[r2SCAN+U] Rb2MnF5 (space group P4/mmm): bulk modulus = 25 GPa